Simulation summary

Task: estimate the HSE06 result for rhombohedral Hf2NiPtSi2 (R3m).
Answer: unit-cell volume (hexagonal axes) 311.2 Å³ and number of atoms in the cell 18

Task: estimate the PBEsol result for triclinic As4CaHg4Mg3 (P1).
Answer: unit cell volume 282.3 Å³ and number of atoms in the cell 12

Task: estimate the HSE06 result for tetragonal Al4BaGeSi2 (P4/mmm).
Answer: volume of the conventional unit cell 172.6 Å³ and number of formula units Z 1

Q: What does r2SCAN give for tetragonal As2CaNi4Sb (P4/mmm)?
A: The unit cell volume (8 atoms) is 129.4 Å³.

Task: estimate the r2SCAN+rVV10 result for monoclinic CaCd3ClHHg3O7 (C2/m).
Answer: unit cell volume (64 atoms) 990.7 Å³

Task: estimate the r2SCAN result for tetragonal AlMgZn (I4mm).
Answer: cell volume (Z = 2) 102.5 Å³

Q: What does HSE12 give for orthorhombic As2Ga2InP (Imm2)?
A: The volume of the unit cell is 283.8 Å³ and the number of formula units Z is 2.

Q: What does PBEsol give for tetragonal HfNbO4 (I-4m2)?
A: The conventional cell volume (12 atoms) is 160.9 Å³.

Q: What does PBEsol give for orthorhombic Cu2MgO3 (Pmmn)?
A: The unit cell volume (12 atoms) is 119.1 Å³.

Task: estimate the HSE12 result for monoclinic AlPt2Si2 (C2/m).
Answer: unit-cell volume (Z = 2) 159.3 Å³

Task: estimate the r2SCAN result for tetragonal LaZn11 (I41/amd).
Answer: unit cell volume 757.0 Å³ and number of formula units Z 4

Task: estimate the r2SCAN+rVV10 result for LiAlC (Pnma).
Answer: cell volume (12 atoms) 119.5 Å³

Task: estimate the HSE03 result for LuLi4 (I4/m).
Answer: volume of the conventional unit cell (Z = 2) 221.3 Å³ and volume per atom 22.13 Å³

Task: estimate the r2SCAN result for YFe3 (R-3m).
Answer: unit cell volume (hexagonal axes, Z = 9) 567.7 Å³

Q: What does r2SCAN give for tetragonal IrPd3Zn4 (P4/mmm)?
A: The unit cell volume (8 atoms) is 110.9 Å³.

Q: What does SCAN+rVV10 give for Zr3MoSi2Ge2 (Pmm2)?
A: The conventional cell volume is 140.6 Å³, the number of formula units Z is 1 and the volume per atom is 17.57 Å³.